Q: What does rVV10 give for GeSe2 (germanium diselenide) in I-42d, no. 122 (remark: doubtful: it relaxed to a cell whose proportions differ from the given one's by over 8%)?
A: The unit cell volume (Z = 4) is 332.9 Å³ and the volume per atom is 27.74 Å³.

Task: estimate the r2SCAN+SOC result for TiV2 intermetallic in Cmmm, no. 65.
Answer: unit cell volume (Z = 4) 174.6 Å³

Task: estimate the r2SCAN+U result for O24Sr8Ti7 in Cmce, no. 64.
Answer: unit cell volume 1877 Å³, number of atoms in the cell 156 and volume per atom 12.03 Å³

Task: estimate the PET-OMat-S (machine-learned potential) result for As2Ga3Sb in P6_3mc, no. 186.
Answer: unit cell volume 310.8 Å³, number of atoms in the cell 12 and volume per atom 25.90 Å³

Task: estimate the SevenNet-0 (machine-learned potential) result for Ta4IrCu3 intermetallic in Pmmm, no. 47.
Answer: unit cell volume 122.5 Å³ and number of formula units Z 1

Q: What does hybrid DFT (HSE06) give for barium samarium copper sulfide (BaSmCuS3) in Cmcm, no. 63?
A: The unit cell volume is 575.0 Å³ and the number of formula units Z is 4.

Q: What does revPBE+D3 give for C15 Fe2Y in Fd-3m, no. 227?
A: The unit cell volume (Z = 8) is 367.0 Å³.

Task: estimate the PBE+D3 result for AlBN2 in P3m1.
Answer: unit cell volume (12 atoms) 98.58 Å³